Crystal; Space group; Theory; Calculated band gap [eV]
CuUSn2S5; Cmc21; HSE06; 0.69